Simulation summary

formula  symmetry  method  remark  result
Ba2CaGa2As4  C2/m  r2SCAN + SOC  The undoped crystal's own electrons and holes change the coefficient by 10 μV/K or more up to 10¹⁸ per cm³ at 300 K, up to 10²⁰ at 600 K and up to 10²⁰ at 900 K, and the second set's often at heavier doping and lower temperature too. Those values, of which some even have their sign reversed, hang on the gap, and on giving electrons and holes the same relaxation time. r2SCAN usually makes a gap too narrow. HSE06 gives these bands a gap of 0.52 eV  300 K undoped thermopower along the axis of third-highest σ -76 μV/K; 600 K undoped thermopower along the axis of third-highest σ -72 μV/K; 900 K undoped thermopower along the axis of third-highest σ -45 μV/K
Rb2CuVS4  Fddd  r2SCAN + SOC  The undoped crystal's own electrons and holes change the coefficient by 10 μV/K or more up to 10¹⁸ per cm³ at 900 K, and the second set's often at heavier doping and lower temperature too. Those values hang on the gap, and on giving electrons and holes the same relaxation time. r2SCAN usually makes a gap too narrow  thermopower S (undoped, T = 900 K) 319 μV/K
Sr₃Si₂As₄  C2/c  r2SCAN + SOC  The undoped crystal's own electrons and holes change the coefficient by 10 μV/K or more up to 10¹⁸ per cm³ at 900 K, and the second set's often at heavier doping and lower temperature too. Those values hang on the gap, and on giving electrons and holes the same relaxation time. r2SCAN usually makes a gap too narrow. HSE06 gives these bands a gap of 1.47 eV  thermoelectric power of the undoped crystal along its lowest-resistivity direction at 600 K -952 μV/K; thermoelectric power of the undoped crystal along its lowest-resistivity direction at 900 K -670 μV/K; zero-doping Seebeck coefficient at 600 K in the second most conductive principal direction -368 μV/K; zero-doping Seebeck coefficient at 900 K in the second most conductive principal direction -390 μV/K; 600 K undoped thermopower along the axis of third-highest σ 368 μV/K; 900 K undoped thermopower along the axis of third-highest σ 52 μV/K
ordered Hg₀.₇₅Cd₀.₂₅Se  Pmn2₁  r2SCAN + SOC  The undoped crystal's own electrons and holes change the coefficient by 10 μV/K or more up to 10¹⁹ per cm³ at 300 K, up to 10²⁰ at 600 K and up to 10²⁰ at 900 K, and the second set's often at heavier doping and lower temperature too. Those values, of which some even have their sign reversed, hang on the gap, and on giving electrons and holes the same relaxation time. r2SCAN can close a real gap. HSE06 gives these bands a gap of 0.21 eV  S_a (undoped, 300 K) -76 μV/K; S_a (undoped, 600 K) -72 μV/K; S_a (undoped, 900 K) -69 μV/K; intrinsic b-axis thermopower at 300 K -77 μV/K; intrinsic b-axis thermopower at 600 K -72 μV/K; intrinsic b-axis thermopower at 900 K -68 μV/K
SrMg₂Sb₂  P3̄m1  HSE06 + SOC  -  S_a (undoped, 600 K) -410 μV/K; S_a (undoped, 900 K) -333 μV/K; undoped thermopower at 600 K with ∇T along c 641 μV/K; undoped thermopower at 900 K with ∇T along c 426 μV/K
Ag2HgSnTe2S2  C2  HSE06 + SOC  -  300 K undoped thermopower along the axis of third-highest σ -761 μV/K; 600 K undoped thermopower along the axis of third-highest σ -368 μV/K; 900 K undoped thermopower along the axis of third-highest σ -241 μV/K
Cd₃Te₂Se  Cc  HSE06 + SOC  -  thermopower S (undoped, T = 900 K) -488 μV/K
KMo₃S₃  P6₃/m  r2SCAN + SOC  The undoped crystal's own electrons and holes change the coefficient by 10 μV/K or more up to 10²⁰ per cm³ at 300 K, up to 10²⁰ at 600 K and up to 10²⁰ at 900 K, and the second set's often at heavier doping and lower temperature too. Those values, of which some even have their sign reversed, hang on the overlap, and on giving electrons and holes the same relaxation time. r2SCAN can close a real gap. HSE06 gives these bands no gap  thermopower S (undoped, T = 300 K) 0 μV/K; thermopower S (undoped, T = 600 K) -2 μV/K; thermopower S (undoped, T = 900 K) -3 μV/K
YScN₂  P4/mmm  r2SCAN + SOC  The undoped crystal's own electrons and holes change the coefficient by 10 μV/K or more up to 10¹⁹ per cm³ at 600 K and up to 10¹⁹ at 900 K, and the second set's often at heavier doping and lower temperature too. Those values, of which some even have their sign reversed, hang on the gap, and on giving electrons and holes the same relaxation time. r2SCAN usually makes a gap too narrow. HSE06 gives these bands a gap of 0.97 eV  S_a (undoped, 300 K) -326 μV/K; S_a (undoped, 600 K) -172 μV/K; S_a (undoped, 900 K) -118 μV/K; undoped thermopower at 300 K with ∇T along c -262 μV/K; undoped thermopower at 600 K with ∇T along c -156 μV/K; undoped thermopower at 900 K with ∇T along c -109 μV/K
BaGa₂H₂  P3̄m1  r2SCAN + SOC  The undoped crystal's own electrons and holes change the coefficient by 10 μV/K or more up to 10²⁰ per cm³ at 300 K, up to 10²⁰ at 600 K and up to 10²⁰ at 900 K, and the second set's often at heavier doping and lower temperature too. Those values, of which some even have their sign reversed, hang on the overlap, and on giving electrons and holes the same relaxation time. r2SCAN can close a real gap. HSE06 gives these bands no gap  S_a (undoped, 300 K) -4 μV/K; S_a (undoped, 600 K) -3 μV/K; S_a (undoped, 900 K) 0 μV/K; undoped thermopower at 300 K with ∇T along c -56 μV/K; undoped thermopower at 600 K with ∇T along c -94 μV/K; undoped thermopower at 900 K with ∇T along c -120 μV/K
K₂PdSe₂  Immm  r2SCAN + SOC  The undoped crystal's own electrons and holes change the coefficient by 10 μV/K or more up to 10¹⁹ per cm³ at 900 K, and the second set's often at heavier doping and lower temperature too. Those values, of which some even have their sign reversed, hang on the gap, and on giving electrons and holes the same relaxation time. r2SCAN usually makes a gap too narrow. HSE06 gives these bands a gap of 1.62 eV  S_a (undoped, 600 K) -393 μV/K; S_a (undoped, 900 K) -266 μV/K; intrinsic b-axis thermopower at 600 K -766 μV/K; intrinsic b-axis thermopower at 900 K -541 μV/K; undoped thermopower at 600 K with ∇T along c 463 μV/K; undoped thermopower at 900 K with ∇T along c 424 μV/K
ordered Sr₀.₅Ca₀.₅As  P6̄2m  HSE06 + SOC  -  thermopower S (undoped, T = 300 K) -478 μV/K; thermopower S (undoped, T = 600 K) -318 μV/K; thermopower S (undoped, T = 900 K) -251 μV/K
Ba3Ga2Sb4  C2/m  HSE06 + SOC  -  600 K undoped thermopower along the axis of third-highest σ 3 μV/K; 900 K undoped thermopower along the axis of third-highest σ 18 μV/K
SrMg₅Bi₄  P3̄m1  r2SCAN + SOC  The undoped crystal's own electrons and holes change the coefficient by 10 μV/K or more up to 10¹⁹ per cm³ at 300 K, up to 10²⁰ at 600 K and up to 10²⁰ at 900 K, and the second set's often at heavier doping and lower temperature too. Those values, of which some even have their sign reversed, hang on the gap, and on giving electrons and holes the same relaxation time. r2SCAN usually makes a gap too narrow. HSE06 gives these bands no gap  S_a (undoped, 300 K) -240 μV/K; S_a (undoped, 600 K) -170 μV/K; S_a (undoped, 900 K) -141 μV/K; undoped thermopower at 300 K with ∇T along c 136 μV/K; undoped thermopower at 600 K with ∇T along c 96 μV/K; undoped thermopower at 900 K with ∇T along c 90 μV/K
Y₃O₃S  R3̄  r2SCAN + SOC  The undoped crystal's own electrons and holes change the coefficient by 10 μV/K or more up to 10¹⁸ per cm³ at 600 K and up to 10¹⁹ at 900 K, and the second set's often at heavier doping and lower temperature too. Those values, of which some even have their sign reversed, hang on the gap, and on giving electrons and holes the same relaxation time. r2SCAN usually makes a gap too narrow. HSE06 gives these bands a gap of 1.39 eV  S_a (undoped, 600 K) -584 μV/K; S_a (undoped, 900 K) -420 μV/K; undoped thermopower at 600 K with ∇T along c -625 μV/K; undoped thermopower at 900 K with ∇T along c -434 μV/K
half-Heusler TaPtGa  -  r2SCAN + SOC  The undoped crystal's own electrons and holes change the coefficient by 10 μV/K or more up to 10¹⁸ per cm³ at 900 K, and the second set's often at heavier doping and lower temperature too. Those values hang on the gap, and on giving electrons and holes the same relaxation time. HSE06 gives these bands a gap of 1.49 eV  thermopower S (undoped, T = 600 K) -163 μV/K; thermopower S (undoped, T = 900 K) -123 μV/K
ErAgS₂  I4₁md  r2SCAN + SOC  -  S_a (undoped, 900 K) 59 μV/K; undoped thermopower at 900 K with ∇T along c -758 μV/K
ordered Mg₂Ge₀.₅Si₀.₅  P4/mmm  r2SCAN + SOC  The undoped crystal's own electrons and holes change the coefficient by 10 μV/K or more up to 10¹⁹ per cm³ at 600 K and up to 10²⁰ at 900 K, and the second set's often at heavier doping and lower temperature too. Those values hang on the gap, and on giving electrons and holes the same relaxation time. r2SCAN usually makes a gap too narrow. HSE06 gives these bands a gap of 0.39 eV  thermopower S (undoped, T = 300 K) -70 μV/K; thermopower S (undoped, T = 600 K) -4 μV/K; thermopower S (undoped, T = 900 K) 4 μV/K
beta-ZrSi  Cmcm  r2SCAN + SOC  The undoped crystal's own electrons and holes change the coefficient by 10 μV/K or more up to 10²¹ per cm³ at 300 K, up to 10²¹ at 600 K and up to 10²¹ at 900 K, and the second set's often at heavier doping and lower temperature too. Those values, of which some even have their sign reversed, hang on the overlap, and on giving electrons and holes the same relaxation time. HSE06 gives these bands no gap  thermopower S (undoped, T = 300 K) -12 μV/K; thermopower S (undoped, T = 600 K) -23 μV/K; thermopower S (undoped, T = 900 K) -32 μV/K
tetradymite-type Bi₂TeSe₂  -  HSE06 + SOC  -  S_a (undoped, 300 K) -217 μV/K; S_a (undoped, 600 K) -115 μV/K; S_a (undoped, 900 K) -78 μV/K; undoped thermopower at 600 K with ∇T along c 159 μV/K; undoped thermopower at 900 K with ∇T along c 225 μV/K
SrAg2GeS4  I222  r2SCAN + SOC  The undoped crystal's own electrons and holes change the coefficient by 10 μV/K or more up to 10¹⁸ per cm³ at 900 K, and the second set's often at heavier doping and lower temperature too. Those values hang on the gap, and on giving electrons and holes the same relaxation time. r2SCAN usually makes a gap too narrow. HSE06 gives these bands a gap of 1.41 eV  S_a (undoped, 600 K) -203 μV/K; S_a (undoped, 900 K) -121 μV/K; intrinsic b-axis thermopower at 600 K -102 μV/K; intrinsic b-axis thermopower at 900 K -41 μV/K; undoped thermopower at 600 K with ∇T along c -282 μV/K; undoped thermopower at 900 K with ∇T along c -214 μV/K
Mg₃Si₉B₃₆C  R3m  r2SCAN + SOC  The undoped crystal's own electrons and holes change the coefficient by 10 μV/K or more up to 10¹⁸ per cm³ at 900 K, and the second set's often at heavier doping and lower temperature too. Those values hang on the gap, and on giving electrons and holes the same relaxation time. r2SCAN usually makes a gap too narrow. HSE06 gives these bands a gap of 1.64 eV  S_a (undoped, 600 K) -488 μV/K; S_a (undoped, 900 K) -360 μV/K; undoped thermopower at 600 K with ∇T along c -453 μV/K; undoped thermopower at 900 K with ∇T along c -342 μV/K
Hg₂ZnTe₃  Cc  r2SCAN + SOC  The undoped crystal's own electrons and holes change the coefficient by 10 μV/K or more up to 10¹⁹ per cm³ at 300 K, up to 10¹⁹ at 600 K and up to 10²⁰ at 900 K, and the second set's often at heavier doping and lower temperature too. Those values, of which some even have their sign reversed, hang on the gap, and on giving electrons and holes the same relaxation time. r2SCAN usually makes a gap too narrow. HSE06 gives these bands a gap of 0.38 eV  thermoelectric power of the undoped crystal along its lowest-resistivity direction at 300 K -68 μV/K; thermoelectric power of the undoped crystal along its lowest-resistivity direction at 600 K -65 μV/K; thermoelectric power of the undoped crystal along its lowest-resistivity direction at 900 K -63 μV/K; zero-doping Seebeck coefficient at 300 K in the second most conductive principal direction -71 μV/K; zero-doping Seebeck coefficient at 600 K in the second most conductive principal direction -70 μV/K; zero-doping Seebeck coefficient at 900 K in the second most conductive principal direction -69 μV/K
ZrBr  R3̄m  HSE06 + SOC  -  thermopower S (undoped, T = 300 K) 54 μV/K; thermopower S (undoped, T = 600 K) 14 μV/K; thermopower S (undoped, T = 900 K) -1 μV/K